LuTaTc2 intermetallic (No. 225) was studied in r2SCAN meta-GGA, where its unit cell volume (16 atoms) equals 272.5 Å³.